First-principles data

When ULu2O6 (space group Immm, #71) is calculated with phonons at Γ and the response to a field (r2SCAN), the zero-frequency dielectric constant ε(0) given to AMSET is 22.0 and the effective POP energy is 69 meV.
We ran r²SCAN on CuCm2(SO4)2(TeO3)2 (space group P-1) and found that its electron density-of-states effective mass is 18 m₀, its 300 K effective density of conduction-band states N_C is 1.9e+21 per cm³, its energy difference from the first conduction band to the next with the same spin is 2.06 eV, its m_h* (DOS) is 20 m₀, its effective density of states in the valence band at room temperature is 2.2e+21 per cm³ and its energy offset ΔE to the next same-spin valence band is 0.24 eV.
When a (010) slab of Ti6C5O (space group C2/m, #12) (4.5 Å thick film) is calculated with HSE, the calculated bandgap is 0.00 eV.
We ran r2SCAN+rVV10 with HSE06 band edges on a vacant Ga site (VGa) in GaAgTeSe (space group Cc, #9) (defect formation energy minimized over growth conditions) (remark: further charges may be stable) and found that its formation energy (E_F = E_g/2) is 1.57 eV.